Simulation summary

NbMoV₂O₈ (Pmmm) / PBE / unit cell volume (Z = 1) 131.7 Å³ / volume per atom 10.97 Å³
ZnBiP (I2₁2₁2₁) / HSE06 / cell volume V 285.9 Å³ / number of formula units Z 4 / volume per atom 23.82 Å³
La₃BiO₆ (I2₁3) / r2SCAN / conventional cell volume (80 atoms) 1454 Å³
LiScSiO₄ (Pnma) / r2SCAN / unit cell volume (28 atoms) 298.8 Å³
Pd / AM05 / cell volume 58.26 Å³ / number of atoms in the cell 4
Hf8TeSeS2 (Imm2) / r2SCAN / unit cell volume 498.3 Å³ / number of atoms in the cell 24 / volume per atom 20.76 Å³
Ba₂CaWO₆ (C2/m) / CHGNet 0.3.0 (machine-learned potential) / volume of the conventional unit cell (20 atoms) 309.7 Å³
AlCoTeSe (P3m1) / LDA / cell volume 71.89 Å³ / number of atoms in the cell 4